Within SevenNet-l3i5+D3(BJ) (machine-learned potential), BaSrHf2O6 in Amm2 (remark: doubtful) is found to have a volume of the conventional unit cell of 285.8 Å³ and a number of atoms in the cell of 20.